Computed values

Within DFT (r2SCAN), RaHf(AsO4)2 (#12) is found to have a CBM effective mass of 0.48 m_e.

KAuGe2 (potassium gold germanide) (#123) was studied in DFT-PBEsol, where its formation energy equals 0.40 eV/atom.

CoSi(100) deposited on Mg3NF3(100) was studied in r2SCAN+rVV10, where its closest atomic contact across the interface equals 2.12 Å and its dipole-induced potential shift at the interface equals 1.74 eV.

Within DFT (LDA), Mg2AgAlSe4 (magnesium silver aluminum selenide) (#121) (+0.8% isotropic strain within the (001) plane) is found to have a calculated band gap of 1.71 eV.

ordered Cs0.5Rb1.5S (#115) was studied in DFT (r2SCAN), where its minimum optical phonon frequency ω_min at the Γ point (imaginary modes negative) equals 45.22 cm⁻¹, its average κL at 300 K equals 1.379 W/(m·K), its phonon thermal conductivity κph in the plane normal to c at 300 K equals 1.424 W/(m·K), its phonon thermal conductivity along the c-axis at 300 K equals 1.288 W/(m·K) and its average lattice thermal conductivity of the isotopically pure crystal at 300 K equals 1.381 W/(m·K).

The 121Sb Mössbauer resonance in Ba2PtSbN (#123) was studied in r2SCAN+rVV10, where its chemical isomer shift of antimony with respect to InSb equals 0.14 mm/s, its Sb quadrupole coupling constant equals -15.79 mm/s, its electric field gradient Vzz at Sb equals 36.0 ×10²¹ V/m² and its asymmetry parameter η of the Sb EFG tensor equals 0.00.

W2CrIr9 (P4/mmm) was studied in r2SCAN with spin–orbit coupling, where its MAE/V equals 2.94 MJ/m³, its MAE equals 3.2 meV per magnetic atom and its total spin magnetisation (μ₀M_spin) equals 0.18 T.

Within r2SCAN+U, CoMn2O4 (P1) is found to have an energy above the convex hull of 29 meV per atom and a calculated density of 5.06 g/cm^3.

KLiMnO2 (potassium lithium manganese oxide) (#12) was studied in r2SCAN+U, where its C11 equals 126 GPa, its C12 equals 43.5 GPa, its C13 equals 37.2 GPa, its C22 equals 114 GPa, its C23 equals 29.5 GPa and its C33 equals 96.1 GPa.

Within DFT (r2SCAN), MnFeP2 (manganese iron phosphide) (#26) is found to have a K0 of 148 GPa.

RbPuSnSe3 (rubidium plutonium tin selenide) (#11) was studied in r2SCAN+rVV10, where its volume equals 33.6 Å³/atom.

Within DFT (r2SCAN), intermetallic VRh2Cu (#40) is found to have an electron-phonon resistivity at 300 K of 52.0 uOhm cm.